{"formula": "distorted perovskite strontium hafnium sulfide", "xc": "DFT (r2SCAN)", "percent change of axes for 1 percent of volume (a)": 0.25, "percent change of axes for 1 percent of volume (b)": 0.30, "percent change of axes for 1 percent of volume (c)": 0.44}
{"formula": "Pd5InP", "sg": "No. 123", "xc": "DFT (r2SCAN)", "percent change of axes for 1 percent of volume (a)": 0.32, "percent change of axes for 1 percent of volume (c)": 0.37}